DFT results

When the B_Na–Na_B double antisite in Na₄B₂O₅ [C2/c] (charge: 0) is calculated with r²SCAN (remark: ends as another defect, in which an exchanged atom lies far from the site that it was given), the energy to exchange two nearby atoms is 3.22 eV.